Hf3ZrS8 [P2/m] by HSE06+D3 → theoretical E_gap 1.79 eV
Ba12PtAu6 [R-3] by DFT-r2SCAN → V/N 43.5 Å³/atom
rhombohedral silver bismuth selenide, electron carriers by HSE06 with spin–orbit coupling → peak thermoelectric power factor per relaxation time at 300 K 4.9 ×10¹⁰ W/(m K² s), peak thermoelectric power factor per relaxation time at 600 K 17 ×10¹⁰ W/(m K² s), peak thermoelectric power factor per relaxation time at 900 K 40 ×10¹⁰ W/(m K² s)
KNi2Se3 [R-3m] by r²SCAN shifted to the HSE06 gap → theoretical blueshift of the absorption onset from the bandgap 0.05 eV, direct optical absorption onset E_onset at 10 μm⁻¹ 1.48 eV, absorption coefficient at 589 nm from direct transitions 36 per μm, η_max of an ideal 0.5 μm thick solar cell (direct transitions only) 30.0 %